Calculated properties

r²SCAN run on YPd₂Ge (#62) finished: mass per unit volume = 8.53 g/cm^3, signed distance to the hull of all other phases (positive above) = -16 meV per atom, E_coh = 4.99 eV atom⁻¹, total density of states (TDOS) at EF = 0.34 per eV per atom
r2SCAN+rVV10 with HSE06 band edges run on Fm-3m NaCl(100) on C2221 BaNb2O6(021) finished: valence band offset (film relative to the substrate) = -0.02 eV, conduction band offset (film relative to the substrate) = 2.32 eV
r2SCAN+rVV10 run on CaPtBi (F-43m) finished: g(EF) = 0.63 per eV per atom
a dielectric-dependent hybrid with spin–orbit coupling run on KNbO₃–SrZr₀.₇₅Ti₀.₂₅O₃ heterointerface on PrScO₃(001) finished: valence band offset (first layer relative to the second layer) = 0.333 eV, calculated Eg(first layer) = 2.821 eV, calculated Eg(second layer) = 4.737 eV